First-principles data

EuLiPSe$_{4}$ in Ama2 by AM05 (remark: in its own antiferromagnetic order) => magnetic moment 0.00 μB per formula unit
AlOI (aluminum oxide iodide) in Pca2$_{1}$ by r2SCAN+rVV10 => total spin moment 0.00 μB per formula unit